DFT results

MnScF₅ (space group C2/c); r²SCAN+U; nearest neighbours (Sc–F): 1.99 Å; nearest neighbours (Mn–F): 2.02 Å
SrMoO3(SeO3) (space group P-1); r²SCAN; nearest neighbours (Se–O): 1.68 Å; nearest neighbours (Mo–O): 1.71 Å; nearest neighbours (Sr–O): 2.52 Å